Simulation summary

Ta$_{4}$CoNi (Cmmm) (superlattice period 2 + 2) was studied in PBEsol, where its density of electronic states g(E) within roughly 0.4 eV on either side of the Fermi level equals 0.914 states/eV per atom. Ta$_{2}$W$_{2}$Se$_{6}$TeS (Cm) was studied in r2SCAN+D3(BJ), where its density of electronic states g(E) within roughly 0.4 eV on either side of the Fermi level equals 0.433 states/eV per atom and its largest normal-mode wavenumber at the simulation cell's Brillouin-zone center equals 361.7 cm^-1. A substitutional O impurity at the F site ($\mathrm{O_{F}}$) in ordered Sr$_{0.5}$Ca$_{0.5}$F (R$\bar{3}$m) (O doping level: 6.25%) was studied in r2SCAN (remark: doubtful: the average over energy may be far from the value at the Fermi level itself, and can even change the other way), where its density of electronic states g(E) within roughly 0.4 eV on either side of the Fermi level equals 0.269 states/eV per atom. Within PBEsol, GeSi$_{4}$C$_{2}$ (Cm) is found to have a density of electronic states g(E) within roughly 0.4 eV on either side of the Fermi level of 0.206 states/eV per atom. Within rVV10, TaIn2F8 (C2/m) is found to have a density of electronic states g(E) within roughly 0.4 eV on either side of the Fermi level of 0.076 states/eV per atom. A neutral vacant Cu site ($\mathrm{Va_{Cu}}$) (next to 1 Au, 1 Cu, 1 Pd and 5 Sn) in PdAu$_{3}$Cu$_{3}$Sn$_{5}$ (Cm) (calculated in a cell of 36 atoms) was studied in r2SCAN+SOC, where its density of electronic states g(E) within roughly 0.4 eV on either side of the Fermi level equals 0.380 states/eV per atom. Within HSEsol, Co6Mg3Al2Si (Immm) (at 3 GPa) is found to have a density of electronic states g(E) within roughly 0.4 eV on either side of the Fermi level of 0.199 states/eV per atom. Within HSE06, Pb substituting for Ru in Ba3ZrRu2O9 (P63/mmc) (1 in 4) (remark: doubtful: the cells may be in different spin or electronic states, so their differences needn't come from the stated change) is found to have a density of electronic states g(E) within roughly 0.4 eV on either side of the Fermi level of 0.072 states/eV per atom. Within PBEsol, a neutral Zr-on-Al antisite defect ($\mathrm{Zr_{Al}}$) in Zr$_{3}$CoPtNiAl$_{3}$ (P3) (calculated in a cell of 27 atoms) is found to have a density of electronic states g(E) within roughly 0.4 eV on either side of the Fermi level of 0.604 states/eV per atom. Within PBEsol, Au substituting for Cu (site 2 of 2) in YbCu2 (P63/mmc) (12.5% Au) (remark: doubtful: the average over energy may be far from the value at the Fermi level itself, and can even change the other way) is found to have a density of electronic states g(E) within roughly 0.4 eV on either side of the Fermi level of 2.967 states/eV per atom. Within BEEF-vdW, La$_{2}$YGaN (P4/mmm) is found to have a density of electronic states g(E) within roughly 0.4 eV on either side of the Fermi level of 0.564 states/eV per atom. Within LDA, a neutral vacant Ca site ($\mathrm{Va_{Ca}}$) in CaInN (P4/nmm) (calculated in a cell of 24 atoms) is found to have a density of electronic states g(E) within roughly 0.4 eV on either side of the Fermi level of 0.289 states/eV per atom. Ta$_{3}$VPt$_{8}$Ni$_{4}$ (I222) was studied in N12, where its density of electronic states g(E) within roughly 0.4 eV on either side of the Fermi level equals 0.631 states/eV per atom, its DOS spin polarization near E$_{F}$ equals 5.81 % and its largest atomic spin magnetic moment equals 0.391 μB.